First-principles data

hybrid DFT (HSE06) run on TaAu2Cu [P4/mmm] finished: cell volume = 64.16 Å³, number of atoms in the cell = 4
DFT (r2SCAN) run on InRu₂Y₂ [P4/mbm] finished: conventional cell volume (10 atoms) = 212.3 Å³
DFT (r2SCAN) run on In₅Ru₂Mg₃ [P4/mmm] finished: volume of the conventional unit cell (Z = 1) = 216.3 Å³, volume per atom = 21.63 Å³
SevenNet-0 (machine-learned potential) run on Ag₂BaSe₂ [P3̄m1] finished: unit cell volume = 136.5 Å³, number of formula units Z = 1
DFT-PBEsol run on TiIr2PtSi4 [Pm] finished: unit cell volume (Z = 1) = 118.9 Å³
optB86b-vdW run on IrZr [Pm3̄m] finished: unit cell volume (2 atoms) = 35.48 Å³, volume per atom = 17.74 Å³
r²SCAN+U run on NaFeO2 [P63/mmc] finished: unit cell volume = 85.44 Å³, number of formula units Z = 2, volume per atom = 10.68 Å³
hybrid DFT (HSE06) run on Zn₂Cd₃Te₄Se [Cm] finished: cell volume V = 626.4 Å³, number of formula units Z = 2
r²SCAN+rVV10 run on Sn₂KBr₅ [I4/mcm] finished: unit cell volume (32 atoms) = 984.6 Å³
r²SCAN+rVV10 run on C12H25NO13 [P1] finished: unit cell volume = 390.7 Å³, number of formula units Z = 1, volume per atom = 7.660 Å³
BLYP run on SnNiCu₂ [P4/mmm] finished: cell volume V (4 atoms) = 58.62 Å³
DFT (r2SCAN) run on Fe₅Si₂S [R3̄m] finished: unit-cell volume (hexagonal axes, Z = 6) = 589.4 Å³, volume per atom = 12.28 Å³
r²SCAN+SOC run on Ni₂LaGe₂ [I4/mmm] finished: conventional cell volume (Z = 2) = 173.3 Å³
DFT (r2SCAN) run on Pb₂Nb₂Ta₂C₃ [P3̄m1] finished: cell volume (Z = 1) = 147.6 Å³
PET-OMAD-S+D3(BJ) (machine-learned potential) run on tellurium disulfide [C2] (remark: doubtful: this method may have relaxed the cell to another structure than the given one) finished: cell volume = 133.4 Å³, number of formula units Z = 2, volume per atom = 22.23 Å³
MACE-MPA-0 (machine-learned potential) run on BiSe [Fm-3m] finished: unit cell volume = 231.2 Å³, number of formula units Z = 4, volume per atom = 28.90 Å³